Calculations on WMg in Cmmm with DFT-PBE yield a cell volume V (Z = 2) of 68.45 Å³.